Computed values

## Ag2HgGeTe2S2 in Fmm2
r2SCAN + SOC results
remark: The undoped crystal's own electrons and holes change the coefficient by 10 μV/K or more up to 10¹⁹ per cm³ at 300 K, up to 10²⁰ at 600 K and up to 10²⁰ at 900 K, and the second set's often at heavier doping and lower temperature too. Those values, of which some even have their sign reversed, hang on the overlap, and on giving electrons and holes the same relaxation time. r2SCAN can close a real gap. HSE06 gives these bands a gap of 0.43 eV
undoped Seebeck coefficient (a, 300 K): 64 μV/K
undoped Seebeck coefficient (a, 600 K): 85 μV/K
undoped Seebeck coefficient (a, 900 K): 77 μV/K
undoped Seebeck coefficient (b, 300 K): -85 μV/K
undoped Seebeck coefficient (b, 600 K): -131 μV/K
undoped Seebeck coefficient (b, 900 K): -158 μV/K

## Sr3CaTe4 in Cmmm
r2SCAN + SOC results
undoped Seebeck coefficient (a, 900 K): -287 μV/K
undoped Seebeck coefficient (b, 900 K): -294 μV/K
undoped Seebeck coefficient (c, 900 K): -288 μV/K

## PtSnSe4 in C2/m
HSE06 + SOC results
undoped Seebeck coefficient (600 K): 164 μV/K
undoped Seebeck coefficient (900 K): 115 μV/K

## ZrCuSiAs in P4/nmm
HSE06 + SOC results
undoped Seebeck coefficient (a, 900 K): -19 μV/K
undoped Seebeck coefficient (c, 300 K): -1 μV/K
undoped Seebeck coefficient (c, 900 K): -4 μV/K

## Sr6GaN5 in P63/mcm
HSE06 + SOC results
undoped Seebeck coefficient (a, 900 K): -626 μV/K
undoped Seebeck coefficient (c, 900 K): -652 μV/K

## CdAlSbSe in R3m
HSE06 + SOC results
undoped Seebeck coefficient (600 K): -369 μV/K
undoped Seebeck coefficient (900 K): -286 μV/K

## AgZnGaTe3 in Cm
r2SCAN + SOC results
remark: The undoped crystal's own electrons and holes change the coefficient by 10 μV/K or more up to 10¹⁸ per cm³ at 600 K and up to 10¹⁹ at 900 K, and the second set's often at heavier doping and lower temperature too. Those values, of which some even have their sign reversed, hang on the gap, and on giving electrons and holes the same relaxation time. r2SCAN usually makes a gap too narrow. HSE06 gives these bands a gap of 0.83 eV
undoped Seebeck coefficient (third, 300 K): -732 μV/K
undoped Seebeck coefficient (third, 600 K): -452 μV/K
undoped Seebeck coefficient (third, 900 K): -338 μV/K

## Sc2Ir5SiB2 in P4/mbm
HSE06 + SOC results
undoped Seebeck coefficient (a, 300 K): -9 μV/K
undoped Seebeck coefficient (a, 600 K): -18 μV/K
undoped Seebeck coefficient (a, 900 K): -27 μV/K
undoped Seebeck coefficient (c, 300 K): -17 μV/K
undoped Seebeck coefficient (c, 600 K): -34 μV/K
undoped Seebeck coefficient (c, 900 K): -48 μV/K